{"compound": "Co-Cu-Pt-Al compound CoCuPtAl2", "space_group": "Pmm2", "system": "1/1 SL", "method": "r²SCAN", "average distance d_avg from Pt to the 12 nearest atoms [Å]": 2.681}